DFT results

At the r2SCAN+U+rVV10 level, Br1 I2 Mn1 Rb1 (space group I4cm) shows an electron band mass of 1.10 m₀. According to r2SCAN+U, nickel sulphate (space group Cmcm) (remark: without LO-TO splitting) has a highest Γ-point phonon frequency of 1264 cm-1. At the r2SCAN level, Pt2Zn2Ga (space group P-3m1) shows an electronic density of states N(EF) with SO coupling of 0.41 per eV per atom. According to r2SCAN+rVV10, C6H14Cl2Na2O9S2 (space group C2/c) has an energy per unit area required to peel a layer from the bulk of 13.1 meV/Å², a per-atom exfoliation energy of 10 meV/atom, an ionisation energy I of the free-standing layer of 6.95 eV and an electron affinity (EA) of a single layer of 1.26 eV. According to r2SCAN+rVV10 shifted to the HSE06 gap, As2 K2 Li1 Lu1 (space group Ibam) has a computed blueshift of the absorption onset from the bandgap of 0.68 eV, a direct absorption edge (α = 10 μm⁻¹) of 2.82 eV, an optical absorption coefficient for vertical transitions at a wavelength of 589 nm of 0.44 per μm and a theoretical maximum power conversion efficiency of a 0.5 μm thick solar cell from direct absorption of 12.1 %. According to r2SCAN+rVV10, ε-ZnO2H2 (001) on top of tetragonal MgF2 (100) has a work per unit area to separate the interface into two free surfaces of 1.12 J m⁻², a shortest distance across the interface of 2.01 Å and an interfacial dipole of -0.670 eV. According to r2SCAN, MgHfPt (space group P4/nmm) has an ε2^inter(0.5 eV) of 56, an ε2^inter(0.75 eV) of 40, an ε2^inter(1 eV) of 32, an ε2^inter(1.25 eV) of 38, an ε2^inter(1.5 eV) of 28 and an ε2^inter(2 eV) of 24. According to r2SCAN+rVV10, LaC (space group C2/m) has a main component Vzz of the EFG tensor at La of -11.0 ×10²¹ V/m², an electric field gradient asymmetry η at the lanthanum nucleus of 0.99, a La quadrupolar coupling constant CQ (absolute value) of 55.0 MHz, a maximum lanthanum nuclear quadrupole resonance (NQR) frequency of 10.5 MHz, a main component Vzz of the EFG tensor at C of -4.13 ×10²¹ V/m² and an electric field gradient asymmetry η at the carbon nucleus of 0.10.